Simulation summary

Calculations on Cu2SnS3 (Cc, #9) with r2SCAN yield a mass that the first step takes up as O2 of 1.4 %.